{"compound": "YCu2ScTe4", "space_group": "#156", "method": "r2SCAN+rVV10", "unit cell volume [Å³]": 213.1, "number of atoms in the cell": 8, "volume per atom [Å³]": 26.64}